Li2CrOCl5 (Cm) / vdW-DF-cx (remark: another spin order may be lower) / magnetic moment: 1.00 μB per formula unit
NaAlS2 (Pna21) / r²SCAN+rVV10 / total magnetic moment per formula unit: 0.00 μB
RhEr2Ge2 (C2/m) / PBE (remark: 4f moments left out) / total spin moment: 0.00 μB/formula unit
Ca3Sc3AlSi2 (Fmmm) / r2SCAN / net magnetic moment: 0.00 μB per formula unit
Ag2Si2O5 (I4/mcm) / r2SCAN / magnetic moment: 0.00 μB per formula unit
TiRa2O4 (Pna2_1) / r2SCAN / magnetic moment per formula unit: 0.00 μB
ScHf3Ni12 (Im-3m) / r2SCAN / magnetic moment: 0.00 μB per formula unit
Ga2ZnSiP4 (I-42m) / r2SCAN / net magnetic moment: 0.00 μB per formula unit
HgAgNaO2 (I4mm) / r²SCAN+rVV10 / magnetic moment per formula unit: 0.00 μB
Ir2Co3Nb3 (Pmmm) / r2SCAN / magnetic moment per formula unit: 0.00 μB
GaSrGe2 (P-3m1) / r²SCAN+rVV10 / total spin moment: 0.00 μB per formula unit
PtIrMn6N2 (P4/mmm) / LDA (remark: doubtful; another spin order may be lower) / total magnetic moment per formula unit: 12.17 μB
Zn2Pd8Mg (C2/m) / r2SCAN / total magnetic moment per formula unit: 0.00 Bohr magnetons
PtBeBr6 (P1) / r2SCAN / net magnetic moment: 0.00 μB per formula unit
Sn2GaLi (Imma) / r²SCAN+rVV10 / net magnetic moment: 0.00 μB/formula unit
Fe8TiZr3 (R3m) / r2SCAN / net moment: 14.03 μB/formula unit
TaCu3TeS3 (R3m) / r²SCAN+rVV10 / net magnetic moment: 0.00 μB per formula unit
CdTmCsTe3 (Cmcm) / r²SCAN+rVV10 (remark: 4f moments left out) / total spin moment: 0.00 μB/formula unit
CuFeZr2 (P4/mmm) / r2SCAN / magnetic moment: 0.3 μB per formula unit
MgFeAg2 (Pmma) / r2SCAN (remark: the magnetic order is undecided) / magnetic moment: 0.00 μB/formula unit
NiRu2Mn2Co3 (P-4m2) / PBEsol (remark: another spin order may be lower) / total magnetic moment per formula unit: 4.44 μB
Ni2Sc6Si (P-62m) / r2SCAN (remark: the magnetic order is undecided) / total magnetic moment: 1.35 μB/formula unit
CuLi3F6 (Pna2_1) / LAK / total spin moment: 2.0 μB per formula unit
NiCaSi (P2_13) / r2SCAN / net moment per formula unit: 0.00 μB
Ba3Ir (Pnma) / r2SCAN / magnetic moment: 0.3 μB per formula unit
SrMn2F6 (P-31m) / r²SCAN+U / magnetic moment: 10.00 μB per formula unit
ZnTlLiSe2 (P3m1) / r2SCAN / total spin moment: 0.00 μB/formula unit
bismuth telluride (C2/m) / r²SCAN+D4 / total spin moment: 0.00 μB per formula unit
CuPdO2 (Pmna) / r²SCAN+U / total spin moment: 0.00 μB per formula unit
CoBaF6 (R-3m) / HSE06 (remark: other calculations of this phase find no net moment) / net moment: 5.00 μB/formula unit
MnCaSe2 (I4_1/amd) / LDA / total spin moment: 0.00 μB/formula unit
YMnFeSi2 (I-4m2) / r2SCAN / magnetic moment per formula unit: 0.00 μB